Calculated properties

r2SCAN meta-GGA run on tetragonal Mg2RhAu (space group P4/mmm, No. 123) finished: E_above_hull = 0.0 meV per atom, cohesive energy of the solid = 3.66 eV/atom, Fermi-level density of states = 0.26 per eV per atom, bare Sommerfeld coefficient = 2.48 mJ/(mol K²), ρ_calc = 9.09 g/cm³, formation energy E_f calculated with spin–orbit coupling (SOC) = -0.594 eV/atom
r2SCAN meta-GGA run on triclinic K3CdF6 (space group P-1, No. 2) finished: E_above_hull = 28 meV per atom, cohesive energy of the solid = 3.42 eV/atom, Fermi-level density of states = 0.56 per eV per atom, bare Sommerfeld coefficient = 13.1 mJ/(mol K²), ρ_calc = 3.20 g/cm³
PBEsol+DMFT run on tetragonal YFeIn5 (space group P4/mmm, No. 123) finished: Sommerfeld coefficient γ = 16.296 mJ/(mol K²)
r2SCAN meta-GGA run on orthorhombic Y3Ni2Ge2 (space group Immm, No. 71) finished: E_above_hull = 43 meV per atom, cohesive energy of the solid = 4.96 eV/atom, Fermi-level density of states = 0.68 per eV per atom, bare Sommerfeld coefficient = 11.13 mJ/(mol K²), ρ_calc = 6.11 g/cm³
r2SCAN meta-GGA run on hexagonal CoNi6Cu2 (space group P-6m2, No. 187) finished: E_above_hull = 91 meV per atom, cohesive energy of the solid = 4.41 eV/atom, Fermi-level density of states = 0.93 per eV per atom, bare Sommerfeld coefficient = 19.62 mJ/(mol K²), ρ_calc = 9.16 g/cm³
r2SCAN meta-GGA run on tetragonal Rh2PdGa3 (space group P4/mmm, No. 123) finished: E_above_hull = 46 meV per atom, cohesive energy of the solid = 4.57 eV/atom, Fermi-level density of states = 0.32 per eV per atom, bare Sommerfeld coefficient = 4.62 mJ/(mol K²), ρ_calc = 10.38 g/cm³
r²SCAN+U run on LiNbO3-type FeScO3 (space group R3c, No. 161) finished: CV at 50 K = 7.5 J/(mol K), CV at 100 K = 31.0 J/(mol K), CV at 200 K = 74.0 J/(mol K), CV at 298 K = 95.5 J/(mol K), CV at 600 K = 116.0 J/(mol K), CV at 1000 K = 121.5 J/(mol K)
r2SCAN meta-GGA run on monoclinic YbTaH7 (space group P21/m, No. 11) finished: E_above_hull = 0.0 meV per atom, cohesive energy of the solid = 3.27 eV/atom, Fermi-level density of states = 0.18 per eV per atom, bare Sommerfeld coefficient = 3.78 mJ/(mol K²), ρ_calc = 7.41 g/cm³, formation energy E_f calculated with spin–orbit coupling (SOC) = -0.344 eV/atom
r²SCAN+DMFT at 600 K with a fixed double counting run on tetragonal Ni2Pd2Pt (space group I4/mmm, No. 139), double counting: fixed, bands: r2scan, kelvin: 600 finished: magnetic-ion share of the DMFT DOS at the gap edge where that share is smaller (0 if gapless or if a wide band sets the gap) = 0.00 %, electronic heat capacity coefficient by DMFT = 41.0 mJ/(mol K²)
r2SCAN meta-GGA run on trigonal AgZnScF6 (space group P-31c, No. 163) finished: S_vib at 50 K = 32.4 J/(mol K), S_vib at 100 K = 87.3 J/(mol K), S_vib at 200 K = 183.6 J/(mol K), S_vib at 298 K = 256.5 J/(mol K), S_vib at 600 K = 402.3 J/(mol K), S_vib at 1000 K = 513.9 J/(mol K)
r2SCAN meta-GGA run on tetragonal Ca3VPd12 (space group P4/mmm, No. 123) finished: E_above_hull = 36 meV per atom, cohesive energy of the solid = 4.22 eV/atom, Fermi-level density of states = 0.64 per eV per atom, bare Sommerfeld coefficient = 24.3 mJ/(mol K²), ρ_calc = 9.15 g/cm³
PBEsol+DMFT run on V3Ru2Fe2, (0001) film, about 12 Å thick (on the ordered crystal's own axes), with Co for the outermost Fe finished: Sommerfeld coefficient γ = 16.114 mJ/(mol K²)
r2SCAN meta-GGA run on rhombohedral Ag2F3 (space group R-3c, No. 167) finished: E_above_hull = 54 meV per atom, cohesive energy of the solid = 2.89 eV/atom, Fermi-level density of states = 0.61 per eV per atom, bare Sommerfeld coefficient = 7.20 mJ/(mol K²), ρ_calc = 5.94 g/cm³
r2SCAN meta-GGA run on trigonal SrGe4O9 (space group P321, No. 150) finished: S_vib at 50 K = 21 J/(mol K), S_vib at 100 K = 71 J/(mol K), S_vib at 200 K = 175 J/(mol K), S_vib at 298 K = 263 J/(mol K), S_vib at 600 K = 463 J/(mol K), S_vib at 1000 K = 630 J/(mol K)
PBEsol+DMFT run on tetragonal Pt5NiCu4 (space group P4/mmm, No. 123) finished: Sommerfeld coefficient γ = 41.16 mJ/(mol K²)
PET-OMAD-S (machine-learned potential) run on orthorhombic Be4CdSSe4 (space group Imm2, No. 44) finished: frequency of the lowest Γ-point optical mode (negative values denote imaginary frequencies) = 63.90 cm-1, average linear thermal expansion coefficient at 300 K = 6.903 ×10⁻⁶ K⁻¹, Grüneisen coefficient at a temperature of 300 K = 0.787, CP(T = 300 K) = 206.6 J/(mol K), S at 298.15 K = 249.6 J/(mol K)